Simulation summary

At the r²SCAN level, rocksalt MgO (at T = 600 K) shows a median mean free path of heat-carrying phonons of 16 nm, a κ-weighted median phonon speed of 5.8 km s⁻¹ and a median relaxation time τ of the heat carriers of 2.3 ps.
According to r²SCAN, orthorhombic Cu3PSe2S2 (No. 31) (at T = 300 K) has a median mean free path of heat-carrying phonons of 95 nm, a κ-weighted median phonon speed of 2.4 km s⁻¹ and a median relaxation time τ of the heat carriers of 25 ps.
According to r²SCAN, cubic Ba2AlTaO6 (No. 225) (at T = 600 K) has a median mean free path of heat-carrying phonons of 20 nm, a κ-weighted median phonon speed of 3.3 km s⁻¹ and a median relaxation time τ of the heat carriers of 5.3 ps.
At the r2SCAN+U level, monoclinic Ga2VMoO6 (No. 15) (at T = 300 K) shows a median mean free path of heat-carrying phonons of 93 nm, a κ-weighted median phonon speed of 3.1 km s⁻¹ and a median relaxation time τ of the heat carriers of 22 ps.
According to r²SCAN, trigonal Er2O2S (No. 164) (at T = 600 K) has a median mean free path of heat-carrying phonons of 27 nm, a κ-weighted median phonon speed of 2.6 km s⁻¹ and a median relaxation time τ of the heat carriers of 10 ps.
At the r2SCAN+rVV10 level, AlSe (P63/mmc) (at 600 K) shows a median mean free path of heat-carrying phonons of 45 nm, a κ-weighted median phonon speed of 2.4 km s⁻¹ and a median relaxation time τ of the heat carriers of 17 ps.
At the r²SCAN level, tetragonal ordered BeGe0.5Si0.5As2 (No. 82) (at T = 600 K) shows a median mean free path of heat-carrying phonons of 180 nm, a κ-weighted median phonon speed of 3.0 km s⁻¹ and a median relaxation time τ of the heat carriers of 46 ps.
According to r²SCAN, rhombohedral Sr2Zr7O16 (No. 148) (at T = 300 K) has a median mean free path of heat-carrying phonons of 39 nm, a κ-weighted median phonon speed of 3.8 km s⁻¹ and a median relaxation time τ of the heat carriers of 9.4 ps.